Computed values

* orthorhombic TiSnO<sub>4</sub> (Cmmm, #65): r2SCAN meta-GGA V<sub>zz</sub>(Ti) 2.92 ×10²¹ V/m², η<sub>Q</sub>(Ti) 0.25, modulus of the titanium nuclear quadrupole coupling e²Qq/h 17.4 MHz, maximum titanium nuclear quadrupole resonance (NQR) frequency 3.71 MHz, V<sub>zz</sub>(Sn) -5.36 ×10²¹ V/m², η<sub>Q</sub>(Sn) 0.45